Compound; Symmetry; Theory; Remark; Result
BiTaO4; I41/a; HSE; -; magnetic moment 0.00 μB/formula unit
CsMoF4; P4/mmm; r²SCAN; -; magnetic moment 0.00 μB/formula unit
Rb17Na6InAl8F48; Immm; r²SCAN; -; total magnetic moment 0.00 μB/formula unit
SmAuBi2; P4/nmm; GGA-PBEsol; other calculations of this phase find no net moment; net moment 5.73 μB/formula unit
NiGa2Se4; I-4; GGA-PBEsol; another spin order may be lower; magnetic moment 1.45 μB per formula unit
LaMn2Ge2N; Cmmm; GGA-PBEsol; -; total spin moment 0.00 μB/formula unit
Y2CoRu2; Immm; HSE12; another spin order may be lower; magnetic moment 1.92 μB/formula unit
Tc2Ru2C; P6_3/mmc; r²SCAN; -; total spin moment 0.00 μB per formula unit
Ti2Co3Pt3; R-3m; GGA-PBEsol; another spin order may be lower; total magnetic moment per formula unit 2.65 μB
Cs4CdP2; R-3m; r2SCAN+rVV10; -; magnetic moment 0.00 μB/formula unit
MgMn(CO3)2; R-3; r2SCAN+U; -; net moment 0.00 μB/formula unit
BaInI2F; P4/nmm; optB86b-vdW; -; magnetic moment 0.00 μB/formula unit